Computed values

When Hf2TiSnS6Se2 (Cm, No. 8) is calculated with PET-MAD-S 1.6 (machine-learned potential) (remark: doubtful: it includes the strain energy of another functional's geometry), the energy relative to the composition-weighted average of HfTiS3Se and HfSnS3Se in their Pm forms is 5.378 meV atom⁻¹.